NbCoNiAl (space group F-43m) / r2SCAN / magnetic moment: 0.00 μB/formula unit